According to r2SCAN, Cu5AgS4 (space group Pmmn) has a plasma frequency of 2.84 eV, a rms Fermi velocity of 3.68 ×10⁵ m/s, a resistivity times mean free path of 23.0 ×10⁻¹⁶ Ω m², a lowest plasma frequency of 1.31 eV, a highest plasma frequency of 4.53 eV and a resistivity times mean free path along best axis of 9.13 ×10⁻¹⁶ Ω m².
At the r2SCAN level, Al9Pd3Y2 (space group C2/c) shows a formation energy of -0.72 eV per atom.
At the r2SCAN level, Pd6MnSc (space group P4/mmm) shows a bulk modulus of 159 GPa.
According to r2SCAN+rVV10, a PtSeS/PtTeSe heterobilayer has a binding energy of 15.5 meV/Å², a spacing of 3.27 Å and an interface dipole of 0.0809 eV.
According to r2SCAN, NiSmSb (space group F-43m) (remark: 4f levels left out) has an energy above hull of 0.0 meV/atom, a density of 8.32 g/cm³ and a formation energy with spin-orbit coupling of -0.977 eV/atom.
According to r2SCAN+rVV10, the SrN2O6(110)/cuprous oxide (110) interface has a work of separation of 0.553 J/m², a shortest distance across of 1.87 Å and an interface dipole of -0.331 eV.
At the r2SCAN level, corundum-type Nb2Mg4O9 shows an electrons per atom (filled shells, Nb 4d) of 2.5, a band centre from the valence band top (filled shells, Nb 4d) of -3.45 eV, an electrons per atom (filled shells, O 2p) of 5.1 and a band centre from the valence band top (filled shells, O 2p) of -1.95 eV.
According to r2SCAN+U, NaNi2P3O10 (space group P21/m) has a nearest neighbours (P–O) of 1.49 Å, a nearest neighbours (Ni–O) of 2.05 Å and a nearest neighbours (Na–O) of 2.20 Å.
At the GFN1-xTB (tight binding) level, hexagonal diamond Si (space group P6_3/mmc) shows a lowest optical phonon at the zone centre (negative if imaginary) of 90.33 cm⁻¹.
According to r2SCAN, Pt3Ni3Sc2 (space group Pmmm) has a shear modulus of 94.2 GPa, a Young's modulus of 242 GPa, a Poisson ratio of 0.29, a density of 12.4 g/cm³, a hydrostatic bulk modulus of 188 GPa and a universal anisotropy index of 0.31.
At the r2SCAN level, the random-alloy phase of Ti0.5Hf0.5P2 (space group Pnma) shows a formation energy of -0.93 eV per atom.
According to r2SCAN, Ni4TiZr2As4 (space group Pm) has a mean Bader basin volume (Zr) of 13.6 Å³, a mean Bader basin volume (Ti) of 10.6 Å³, a mean Bader basin volume (Ni) of 13.0 Å³ and a mean Bader basin volume (As) of 20.6 Å³.